{"formula": "AlNi3MnLa", "sg": "P-6m2, #187", "xc": "r²SCAN", "E above hull [meV per atom]": 58, "crystal binding energy relative to isolated atoms [eV per atom]": 4.49, "electronic DOS g(EF) [per eV per atom]": 0.55, "Sommerfeld constant without mass enhancement [mJ/(mol K²)]": 7.74, "D_calc [g/cm³]": 7.03}
{"formula": "CuY2Ge3", "sg": "Fmmm, #69", "xc": "r²SCAN", "E above hull [meV per atom]": 17, "crystal binding energy relative to isolated atoms [eV per atom]": 4.70, "electronic DOS g(EF) [per eV per atom]": 0.26, "Sommerfeld constant without mass enhancement [mJ/(mol K²)]": 3.72, "D_calc [g/cm³]": 6.41}
{"formula": "PdCaAs", "sg": "I41md, #109", "xc": "r²SCAN", "E above hull [meV per atom]": 0.0, "crystal binding energy relative to isolated atoms [eV per atom]": 4.08, "electronic DOS g(EF) [per eV per atom]": 0.32, "Sommerfeld constant without mass enhancement [mJ/(mol K²)]": 2.25, "D_calc [g/cm³]": 5.74}
{"formula": "ErAl2", "sg": "Fd-3m", "xc": "r²SCAN", "E above hull [meV per atom]": 0.0, "electronic DOS g(EF) [per eV per atom]": 0.63, "Sommerfeld constant without mass enhancement [mJ/(mol K²)]": 4.47, "D_calc [g/cm³]": 6.24, "measured": "density 6.203 g/cm³ (X-ray density)"}
{"formula": "RuI2Cl2", "sg": "Cmmm, #65", "xc": "r2SCAN+rVV10", "E above hull [meV per atom]": 17, "crystal binding energy relative to isolated atoms [eV per atom]": 2.91, "electronic DOS g(EF) [per eV per atom]": 0.42, "Sommerfeld constant without mass enhancement [mJ/(mol K²)]": 5.00, "D_calc [g/cm³]": 5.03, "formation energy with SOC [eV per atom]": -0.462}
{"formula": "In2NiGd", "sg": "Cmcm, #63", "xc": "r²SCAN", "E above hull [meV per atom]": 0.0, "crystal binding energy relative to isolated atoms [eV per atom]": 3.87, "electronic DOS g(EF) [per eV per atom]": 0.42, "Sommerfeld constant without mass enhancement [mJ/(mol K²)]": 4.00, "D_calc [g/cm³]": 8.86}
{"formula": "Sn5Sr6N2", "sg": "Pmmn, #59", "xc": "r²SCAN", "E above hull [meV per atom]": 29, "crystal binding energy relative to isolated atoms [eV per atom]": 3.55, "electronic DOS g(EF) [per eV per atom]": 0.13, "Sommerfeld constant without mass enhancement [mJ/(mol K²)]": 4.0, "D_calc [g/cm³]": 4.92, "formation energy with SOC [eV per atom]": -0.735}
{"formula": "SnZrK2Se4", "sg": "P2/m, #10", "xc": "r2SCAN+rVV10", "E above hull [meV per atom]": 1, "crystal binding energy relative to isolated atoms [eV per atom]": 4.07, "electronic DOS g(EF) [per eV per atom]": 0.03, "Sommerfeld constant without mass enhancement [mJ/(mol K²)]": 0.64, "D_calc [g/cm³]": 4.51, "formation energy with SOC [eV per atom]": -1.308}